First-principles data

Compound  Symmetry  Method  Computed VBM–CBM gap [eV]
orthorhombic ordered In0.75Al0.25As  #25  HSE06  0.91